DFT results

Task: estimate the r²SCAN+rVV10 result for a bismuth selenide (0001) [R-3m]/GST (0001) [P-3m1] junction.
Answer: ideal work of separation 0.33 J/m² and shortest nearest-neighbor distance across the interface 3.72 Å